First-principles data

MgTaCo$_{4}$Ga$_{2}$ (P4/mmm) by r2SCAN meta-GGA => net spin moment 0.2 μB/atom
Fe$_{2}$Al$_{5}$Ge$_{3}$ (Cmc2$_{1}$) by r2SCAN meta-GGA => net spin moment 0.0 μB/atom
Co$_{2}$AuSn (P4/mmm), +2% (100) biaxial strain, out-of-plane dimension fixed by LDA (VWN) => net spin moment 0.3 μB/atom
CuMg(SO$_{4}$)$_{2}$ (P2$_{1}$/c) by r2SCAN meta-GGA => net spin moment 0.0 μB/atom
LiAg2SbO4 (P2/m) by HSE06 hybrid DFT => net spin moment 0.0 μB/atom
K4Zr5O12 (P-3m1) by r2SCAN meta-GGA => net spin moment 0.0 μB/atom
GaTi3O6 (Pmn21) by r2SCAN+U (remark: the magnetic order is undecided) => net spin moment 0.0 μB/atom
HfSnB (R$\bar{3}$m) by r2SCAN meta-GGA => net spin moment 0.0 μB/atom
BaCuCrS3 (P21/m) by r2SCAN+rVV10 => net spin moment 0.5 μB/atom
Ta$_{16}$CuS$_{4}$ (P$\bar{4}$2m) by r2SCAN meta-GGA => net spin moment 0.0 μB/atom
Rb2CuPu3O12 (P-1) by r2SCAN meta-GGA => net spin moment 0.1 μB/atom
AuIn$_{24}$As$_{7}$Se$_{24}$ (P1) by r2SCAN+rVV10 => net spin moment 0.0 μB/atom